Simulation summary

Ba2AgAs (space group Fm-3m) / DFT (PBEsol) (remark: doubtful) / average high-frequency dielectric constant: 31.19 / mean long-wavelength refractive index: 5.585
KTl2TaO4 (space group Cm) / AK13 / average high-frequency dielectric constant: 3.458 / mean long-wavelength refractive index: 1.860
MgAg2SiTe4 (space group I-4) / DFT (PBEsol) (remark: doubtful) / average high-frequency dielectric constant: 9.871 / in-plane (⊥ c) lattice thermal conductivity at 300 K: 1.135 W m-1 K-1 / mean long-wavelength refractive index: 3.142
Pt4Sn3SiS4 (space group P1) / DFT (PBEsol) (remark: doubtful) / average high-frequency dielectric constant: 18.51 / mean long-wavelength refractive index: 4.302
MgCd4ZnO6 (space group Pm) / DFT (PBEsol) (remark: doubtful) / average high-frequency dielectric constant: 4.750 / mean long-wavelength refractive index: 2.179
ScAuS2 (space group P3m1) / DFT (PBEsol) (remark: doubtful) / average high-frequency dielectric constant: 11.89 / mean long-wavelength refractive index: 3.448
ScZn2SbO6 (space group R3) / PBEsol+U / average high-frequency dielectric constant: 4.464 / mean long-wavelength refractive index: 2.113 / optical birefringence (extraordinary minus ordinary): -0.022
Ca6GeO8 (space group Fm-3m) / r2SCAN+D3(BJ)-ATM / average high-frequency dielectric constant: 3.374 / mean long-wavelength refractive index: 1.837 / optical birefringence (extraordinary minus ordinary): 0.000
AuGaSiSe4 (space group I-4) / r2SCAN+D3(BJ) / average high-frequency dielectric constant: 7.904 / mean long-wavelength refractive index: 2.811
Cd3HgZn3S7 (space group R3m) / DFT (PBEsol) (remark: doubtful) / average high-frequency dielectric constant: 7.019 / Tr(κL)/3 at 300 K: 2.782 W m-1 K-1 / in-plane (⊥ c) lattice thermal conductivity at 300 K: 3.404 W m-1 K-1 / c-axis lattice thermal conductivity at 300 K: 1.540 W m-1 K-1 / orientation-averaged phonon thermal conductivity at 300 K for isotopically pure material: 2.850 W m-1 K-1 / mean long-wavelength refractive index: 2.649
Sr2As2O2TeSe2 (space group C2/m) / AK13 / average high-frequency dielectric constant: 11.39 / mean long-wavelength refractive index: 3.375
MgSeO4 (space group I-4), +1.5% biaxial strain in (001), no Poisson relaxation / r2SCAN+D4 / average high-frequency dielectric constant: 2.079 / mean long-wavelength refractive index: 1.442 / optical birefringence (extraordinary minus ordinary): 0.003